Calculated properties

r2SCAN+rVV10 predicts that neutral antisite platinum on the gold sublattice in PtAu (space group P4/nmm, No. 129) (Pt-rich limit, 36-atom supercell) has a formation energy of 0.19 eV. r²SCAN predicts that a neutral Y vacancy in YScIn2N4 (space group Cmmm) (32-atom cell, from the pure elements) has a formation energy of 9.16 eV. r²SCAN gives a neutral lanthanum-site vacancy (site 1 of 3) in La₇Ir₃ (space group P6₃mc, No. 186) (Ir-rich limit, 40-atom supercell) a formation energy of 1.68 eV. rMS-RPBEl gives a neutral boron self-interstitial in Mg₃BN₃ (space group P6₃/m, No. 176) (28-atom host supercell, chemical potentials taken from the elemental phases) a formation energy of 3.88 eV.